[vdW-DF3-opt2] TiMoN (P4/nmm, #129): unit-cell volume (6 atoms) = 70.43 Å³